Calculated properties

At the r2SCAN+U level, triclinic CuMgMn$_{4}$O$_{8}$ (P1) shows an effective density of valence states at 300 K of 1.8e+20 per cm³, a distance to the next valence band of its spin of 0.24 eV and a distance to the valence top of the other spin of 0.22 eV.
According to r2SCAN+U+rVV10, Rb3Na3CrBr8 (C2/m) has an effective density of valence states at 300 K of 2.6e+20 per cm³, a distance to the next valence band of its spin of 0.93 eV and a distance to the valence top of the other spin of 1.68 eV.
According to r²SCAN, cubic K$_{2}$NpSbO$_{6}$ (Fm-3m) has an effective density of valence states at 300 K of 5.1e+19 per cm³, a distance to the next valence band of its spin of 0.85 eV and a distance to the valence top of the other spin of 1.66 eV.
At the r2SCAN+U level, trigonal NaMgCrF$_{6}$ (P-31c) shows an effective density of valence states at 300 K of 3.3e+21 per cm³, a distance to the next valence band of its spin of 0.00 eV and a distance to the valence top of the other spin of 2.26 eV.